Calculated properties

Calculations on YCl [R-3m] with PET-OMAD-S (machine-learned potential) yield a volume of the conventional unit cell (hexagonal axes, 12 atoms) of 335.7 Å³.